DFT results

## URa₂S₄ (Pbam, No. 55)
r2SCAN+rVV10 results
mh* (∥ c): 1.1 m_e
effective hole mass parallel to a: 35 m_e

## Ag₂CsBrCl₂ (P2₁/m, No. 11)
r2SCAN+rVV10 results
mh* (∥ c): 1.2 m_e
hole effective mass along b: 7.5 m_e

## Rb2NaBi (P63/mmc)
r2SCAN+rVV10 results
hole eff. mass (ab plane): 1.7 m_e
mh* (∥ c): 2.8 m_e

## Fe3Am(BO3)4 (C2)
r2SCAN+U results
effective hole mass parallel to a: 34 m_e

## Bi₂Rb₃CsO₅ (Cm, No. 8)
r²SCAN results
mh* (∥ c): 7.4 m_e
hole effective mass along b: 11 m_e
mh* normal to the bc plane: 46 m_e

## sodium metaborate (NaBO₂) (R3̄c, No. 167)
r²SCAN results
hole eff. mass (ab plane): 1.3 m_e
mh* (∥ c): 6.7 m_e

## C16H4N2S2F6 (P-1)
r2SCAN+rVV10 results
hole eff. mass (38° from bc-plane normal): 5.0 m_e
m*h (25° off [101̄]): 9.4 m_e

## Fe2PdCl8 (C2/m)
r2SCAN+U+rVV10 results
hole effective mass mh* at 22° from [001]: 15 m_e